First-principles data

## NaCuZr2F11 (P-1)
DFT-r2SCAN results
vibrational entropy (50 K): 40 J/(mol K)
vibrational entropy (100 K): 123 J/(mol K)
vibrational entropy (200 K): 274 J/(mol K)
vibrational entropy (298 K): 393 J/(mol K)
vibrational entropy (600 K): 630 J/(mol K)
vibrational entropy (1000 K): 816 J/(mol K)

## In3Ta2Ti4N3 (C2/c, #15)
DFT-r2SCAN results
energy above hull: 64 meV/atom
cohesive energy: 5.69 eV/atom
states at Fermi level: 0.48 per eV per atom
unenhanced Sommerfeld coefficient: 13.6 mJ/(mol K²)
density: 8.93 g/cm³
formation energy with spin-orbit coupling: -1.002 eV/atom

## V3NbSe8 (Imm2, #44)
PBEsol+DMFT results
electronic heat capacity coefficient γ: 67.07 mJ/(mol K²)

## BiPd9Sb2 (P4/mmm, #123)
DFT-r2SCAN results
energy above hull: 61 meV/atom
cohesive energy: 3.99 eV/atom
states at Fermi level: 0.90 per eV per atom
unenhanced Sommerfeld coefficient: 25.6 mJ/(mol K²)
density: 11.74 g/cm³
formation energy with spin-orbit coupling: -0.283 eV/atom